Calculated properties

Within DFT (PBEsol), V2NbCN2 in Immm is found to have a conventional cell volume of 111.9 Å³ and a number of formula units Z of 2.

Hf4TaC5 in I4/m was studied in r2SCAN meta-GGA, where its cell volume equals 243.2 Å³ and its number of atoms in the cell equals 20.

Sr4GaSi3 in Amm2 was studied in r2SCAN meta-GGA, where its unit cell volume (16 atoms) equals 457.1 Å³.

ScMg3Rh3 in Cmmm was studied in r2SCAN meta-GGA, where its unit-cell volume equals 486.1 Å³, its number of atoms in the cell equals 28 and its volume per atom equals 17.36 Å³.

Within PET-OMat-S (machine-learned potential), MnFe2Si in P42/mmc is found to have a unit-cell volume of 172.6 Å³ and a number of formula units Z of 4.

Within r2SCAN meta-GGA, Y5SiTe5 in C2/m is found to have a unit cell volume (Z = 2) of 683.5 Å³.

NiSnSb in R-3m was studied in DFT-LDA, where its volume of the unit cell (hexagonal axes) equals 358.0 Å³ and its number of formula units Z equals 6.

Within PET-OMat-S (machine-learned potential), NbIrCo2 in P4/mmm is found to have a volume of the unit cell (4 atoms) of 52.80 Å³ and a volume per atom of 13.20 Å³.

La8Ir5Ag in I-4 was studied in r2SCAN meta-GGA, where its unit-cell volume (28 atoms) equals 748.4 Å³.

CsIn3 in I-4m2 was studied in HSE06 hybrid DFT, where its cell volume equals 869.2 Å³ and its number of formula units Z equals 6.

BaMnSO2 in P4/mmm was studied in PET-OMat-S (machine-learned potential), where its unit cell volume equals 84.62 Å³, its number of atoms in the cell equals 5 and its volume per atom equals 16.93 Å³.

Within r²SCAN+rVV10, LiSnP in P63mc is found to have a volume of the conventional unit cell (Z = 2) of 132.4 Å³ and a volume per atom of 22.07 Å³.

C16 Zr2Ni in I4/mcm was studied in rVV10, where its volume of the conventional unit cell (12 atoms) equals 225.1 Å³ and its volume per atom equals 18.76 Å³.

Within HSE06 hybrid DFT, Zr2N2Po in P63/mmc is found to have a volume of the unit cell (Z = 2) of 171.7 Å³.

Within B3LYP, Be3ZnS3Se in P3m1 is found to have a volume of the conventional unit cell of 135.0 Å³ and a number of atoms in the cell of 8.

Within r2SCAN meta-GGA, ScZrCoAl3 in P-3m1 is found to have a volume of the conventional unit cell of 199.0 Å³, a number of formula units Z of 2 and a volume per atom of 16.58 Å³.

U2WC3 in P63/mmc was studied in r2SCAN meta-GGA, where its unit-cell volume (Z = 2) equals 156.1 Å³ and its volume per atom equals 13.01 Å³.

Within r2SCAN meta-GGA, BaHfP2O8 in C2/m is found to have a unit cell volume (Z = 2) of 357.6 Å³ and a volume per atom of 14.90 Å³.

TaSi2C3 in P3m1 was studied in PET-OMAD-S (machine-learned potential), where its unit-cell volume equals 69.56 Å³, its number of formula units Z equals 1 and its volume per atom equals 11.59 Å³.

Within r2SCAN meta-GGA, NbTiSi4 in C2/m is found to have a volume of the conventional unit cell (12 atoms) of 171.6 Å³ and a volume per atom of 14.30 Å³.

Within r2SCAN meta-GGA, MgGa2Ge2O8 in P-3 is found to have a volume of the conventional unit cell (13 atoms) of 165.1 Å³ and a volume per atom of 12.70 Å³.

Within rVV10, HfTi3S3Se5 in Pm is found to have a volume of the unit cell of 267.5 Å³ and a number of formula units Z of 1.

ZnGaSnP3 in Cc was studied in HSE06 hybrid DFT, where its cell volume (Z = 4) equals 527.3 Å³ and its volume per atom equals 21.97 Å³.

AlB5N3P3 in Amm2 was studied in r²SCAN+rVV10, where its volume of the unit cell (24 atoms) equals 311.9 Å³.